Q: What does DFT (r2SCAN) give for Ta3AlC2 (P63/mmc)?
A: The constant-volume heat capacity at 50 K is 21.6 J/(mol K), the constant-volume heat capacity at 100 K is 60.0 J/(mol K), the constant-volume heat capacity at 200 K is 96.0 J/(mol K), the constant-volume heat capacity at 298 K is 116.4 J/(mol K), the constant-volume heat capacity at 600 K is 138.6 J/(mol K) and the constant-volume heat capacity at 1000 K is 145.2 J/(mol K).

Task: estimate the PBEsol+DMFT result for TiAgCo₂ (P4/mmm).
Answer: γel 32.032 mJ/(mol K²)

Task: estimate the r2SCAN+rVV10 result for amorphous Si89Ca11 oxynitride with 59% N (remark: a learned potential made the glass).
Answer: vibrational entropy S_vib at 300 K 1.46 k_B per atom and zero-point vibrational energy 105 meV atom⁻¹

Task: estimate the DFT (r2SCAN) result for CdZnSi₂As₄ (I4̄).
Answer: constant-volume heat capacity at 50 K 54.4 J/(mol K), constant-volume heat capacity at 100 K 109.6 J/(mol K), constant-volume heat capacity at 200 K 162.4 J/(mol K), constant-volume heat capacity at 298 K 180.8 J/(mol K), constant-volume heat capacity at 600 K 194.4 J/(mol K) and constant-volume heat capacity at 1000 K 197.6 J/(mol K)

Q: What does DFT (r2SCAN) give for Pd₅Ge₂ (C2/c)?
A: The energy above the hull (EAH) is 49 meV atom⁻¹, the E_coh per atom is 4.47 eV per atom, the N(EF) is 0.30 per eV per atom, the γ_bare is 4.97 mJ/(mol K²) and the theoretical density is 10.46 g/cm3.

Task: estimate the DFT (r2SCAN) result for HfZrIrPd (F4̄3m).
Answer: energy above the hull (EAH) 71 meV atom⁻¹, E_coh per atom 6.62 eV per atom, N(EF) 0.76 per eV per atom, γ_bare 7.20 mJ/(mol K²), theoretical density 13.16 g/cm3 and formation enthalpy with spin-orbit coupling -0.807 eV per atom

Q: What does DFT (r2SCAN) give for CdS₂O₇ (cadmium pyrosulfate) (P2₁/c)?
A: The constant-volume heat capacity at 50 K is 42 J/(mol K), the constant-volume heat capacity at 100 K is 80 J/(mol K), the constant-volume heat capacity at 200 K is 128 J/(mol K), the constant-volume heat capacity at 298 K is 161 J/(mol K), the constant-volume heat capacity at 600 K is 212 J/(mol K) and the constant-volume heat capacity at 1000 K is 233 J/(mol K).

Q: What does DFT (r2SCAN) give for Ti4Co3Cu (Pmmm)?
A: The energy above the hull (EAH) is 32 meV atom⁻¹, the E_coh per atom is 4.91 eV per atom, the N(EF) is 0.55 per eV per atom, the γ_bare is 10.48 mJ/(mol K²) and the theoretical density is 6.58 g/cm3.

Q: What does DFT (r2SCAN) give for double perovskite Ba₂ErRuO₆?
A: The entropy of lattice vibrations at 50 K is 21 J/(mol K), the entropy of lattice vibrations at 100 K is 74 J/(mol K), the entropy of lattice vibrations at 200 K is 171 J/(mol K), the entropy of lattice vibrations at 298 K is 247 J/(mol K), the entropy of lattice vibrations at 600 K is 403 J/(mol K) and the entropy of lattice vibrations at 1000 K is 526 J/(mol K).

Task: estimate the DFT (r2SCAN) result for La₂NiPtC (P4/mmm).
Answer: energy above the hull (EAH) 77 meV atom⁻¹, E_coh per atom 5.78 eV per atom, N(EF) 0.47 per eV per atom, γ_bare 5.55 mJ/(mol K²), theoretical density 8.85 g/cm3 and formation enthalpy with spin-orbit coupling -0.602 eV per atom

Experimentally, SrAuSi3 (I4mm) has a Sommerfeld coefficient of 6 mJ/(mol K²) (BaNiSn3 type, polycrystal, specific heat).
Q: What does PBEsol with spin–orbit coupling give for SrAuSi3 (I4mm)?
A: The ΔSC is 0.083 meV, the London penetration length is 48 nm, the coherence length in the superconducting state is 1500 nm, the electronic heat capacity coefficient renormalised by electron-phonon coupling is 4.3 mJ/(K² mol of formula units), the DOS at EF summed over both spin channels is 0.26 per eV per atom and the Drude plasma energy is 4.9 eV.

Task: estimate the PBEsol+DMFT result for V₃Al (Pm3̄n).
Answer: γel 31.904 mJ/(mol K²)

Q: What does DFT (r2SCAN) give for BaIn₄Sn₃ (P4/mmm)?
A: The energy above the hull (EAH) is 70 meV atom⁻¹, the E_coh per atom is 2.93 eV per atom, the N(EF) is 0.31 per eV per atom, the γ_bare is 5.92 mJ/(mol K²), the theoretical density is 6.40 g/cm3 and the formation enthalpy with spin-orbit coupling is -0.252 eV per atom.

Q: What does DFT (r2SCAN) give for Zn4MnSe4S (Imm2)?
A: The constant-volume heat capacity at 50 K is 78 J/(mol K), the constant-volume heat capacity at 100 K is 159 J/(mol K), the constant-volume heat capacity at 200 K is 219 J/(mol K), the constant-volume heat capacity at 298 K is 235 J/(mol K), the constant-volume heat capacity at 600 K is 246 J/(mol K) and the constant-volume heat capacity at 1000 K is 248 J/(mol K).

Task: estimate the DFT (r2SCAN) result for BaCuZnGa₂ (I4̄m2).
Answer: energy above the hull (EAH) 84 meV atom⁻¹, E_coh per atom 2.92 eV per atom, N(EF) 0.60 per eV per atom, γ_bare 7.10 mJ/(mol K²) and theoretical density 6.33 g/cm3

Task: estimate the r2SCAN+rVV10 result for BaZnCl₄ (Pnna).
Answer: constant-volume heat capacity at 50 K 61.2 J/(mol K), constant-volume heat capacity at 100 K 103.8 J/(mol K), constant-volume heat capacity at 200 K 133.8 J/(mol K), constant-volume heat capacity at 298 K 141.6 J/(mol K), constant-volume heat capacity at 600 K 147.6 J/(mol K) and constant-volume heat capacity at 1000 K 148.8 J/(mol K)